| formula | space group | case | theory | remark | result | measured |
|---|---|---|---|---|---|---|
| Hf4C3N | No. 221 | - | DFT (r2SCAN) | - | energy above the convex hull 2 meV/atom; cohesive energy (E_coh) 7.98 eV/atom; total density of states (TDOS) at EF 0.16 per eV per atom; bare electronic specific heat coefficient γ 3.04 mJ/(mol K²); ρ 12.93 g/cm3; formation energy per atom including spin-orbit coupling -1.345 eV/atom | - |
| NiFeSe2 | P-4m2 | - | PBEsol+DMFT | not the ground state | coefficient of the T-linear term in the electronic heat capacity 38.976 mJ/(mol K²) | - |
| Na4SeS | No. 123 | - | DFT-PBEsol | - | mean coefficient of linear thermal expansion at T = 300 K 25.51 ppm/K; Gruneisen gamma at 300 K 1.318; isobaric heat capacity Cp at T = 300 K 146.64 J/(mol K); entropy S at T = 298.15 K 205.98 J/(mol K) | - |
| NaBr·2H2O | No. 14 | - | r²SCAN+rVV10 | - | entropy of lattice vibrations at 50 K 21.6 J/(mol K); entropy of lattice vibrations at 100 K 57.6 J/(mol K); entropy of lattice vibrations at 200 K 118.4 J/(mol K); entropy of lattice vibrations at 298 K 164.8 J/(mol K); entropy of lattice vibrations at 600 K 260.8 J/(mol K); entropy of lattice vibrations at 1000 K 340.0 J/(mol K) | standard entropy = 176 J/(mol K) for NaBr(H2O)2 (monoclinic, 298 K) |
| AlTaGe | No. 43 | - | DFT (r2SCAN) | - | energy above the convex hull 17 meV/atom; cohesive energy (E_coh) 5.44 eV/atom; total density of states (TDOS) at EF 0.28 per eV per atom; bare electronic specific heat coefficient γ 1.98 mJ/(mol K²); ρ 9.68 g/cm3; formation energy per atom including spin-orbit coupling -0.297 eV/atom | - |
| Cr4InGaN2 | P-6m2 | - | DFT (r2SCAN) | - | energy above the convex hull 84 meV/atom; cohesive energy (E_coh) 3.98 eV/atom; total density of states (TDOS) at EF 0.25 per eV per atom; bare electronic specific heat coefficient γ 4.80 mJ/(mol K²); ρ 6.98 g/cm3 | - |
| ZrSi64 | P-43m | - | DFT (r2SCAN) | - | energy above the convex hull 64 meV/atom; cohesive energy (E_coh) 4.65 eV/atom; total density of states (TDOS) at EF 0.11 per eV per atom; bare electronic specific heat coefficient γ 17.6 mJ/(mol K²); ρ 2.40 g/cm3 | - |
| EuNaFr2I6 | No. 225 | - | r²SCAN+rVV10 | - | energy above the convex hull 17 meV/atom; total density of states (TDOS) at EF 0.61 per eV per atom; bare electronic specific heat coefficient γ 14.3 mJ/(mol K²); ρ 5.01 g/cm3; formation energy per atom including spin-orbit coupling -1.558 eV/atom | - |
| SnO4Se | No. 46 | - | DFT (r2SCAN) | - | entropy of lattice vibrations at 50 K 12.0 J/(mol K); entropy of lattice vibrations at 100 K 37.8 J/(mol K); entropy of lattice vibrations at 200 K 87.6 J/(mol K); entropy of lattice vibrations at 298 K 127.8 J/(mol K); entropy of lattice vibrations at 600 K 216.0 J/(mol K); entropy of lattice vibrations at 1000 K 288.6 J/(mol K) | - |
| Cu7Pt4Co | No. 10 | - | PBEsol+DMFT | - | coefficient of the T-linear term in the electronic heat capacity 48.14 mJ/(mol K²) | - |
| Ni4La2SbAs3 | No. 115 | - | DFT (r2SCAN) | - | energy above the convex hull 49 meV/atom; cohesive energy (E_coh) 4.60 eV/atom; total density of states (TDOS) at EF 0.44 per eV per atom; bare electronic specific heat coefficient γ 10.3 mJ/(mol K²); ρ 8.00 g/cm3; formation energy per atom including spin-orbit coupling -0.840 eV/atom | - |
| Cu2AgPS4 | No. 121 | - | DFT (r2SCAN) | - | entropy of lattice vibrations at 50 K 37.6 J/(mol K); entropy of lattice vibrations at 100 K 93.6 J/(mol K); entropy of lattice vibrations at 200 K 186.4 J/(mol K); entropy of lattice vibrations at 298 K 253.6 J/(mol K); entropy of lattice vibrations at 600 K 384.8 J/(mol K); entropy of lattice vibrations at 1000 K 484.0 J/(mol K) | - |
| Ru3Ge | No. 225 | on the lattice of Fe3Ge | PBEsol+DMFT | - | coefficient of the T-linear term in the electronic heat capacity 16.620 mJ/(mol K²) | - |
| RuBiAgO4 | No. 62 | - | PET-OMat, harmonic, on a structure that the potential relaxed and DFT didn't | - | MLIP ratio of the top to the bottom of the first phonon gap (1 if gapless) 1.05; zero-point vibrational energy (ZPVE) from a machine-learning interatomic potential 48.4 meV/atom; harmonic lattice entropy at 298 K from ML force field phonons 198.8 J/(mol K) | - |
| GaCu4Ni4 | No. 139 | - | DFT (r2SCAN) | - | energy above the convex hull 65 meV/atom; cohesive energy (E_coh) 4.17 eV/atom; total density of states (TDOS) at EF 0.53 per eV per atom; bare electronic specific heat coefficient γ 11.25 mJ/(mol K²); ρ 9.23 g/cm3 | - |
| Cr2Ti4Ge3C3 | No. 15 | - | DFT (r2SCAN) | - | energy above the convex hull 52 meV/atom; cohesive energy (E_coh) 5.61 eV/atom; total density of states (TDOS) at EF 0.69 per eV per atom; bare electronic specific heat coefficient γ 19.6 mJ/(mol K²); ρ 6.00 g/cm3 | - |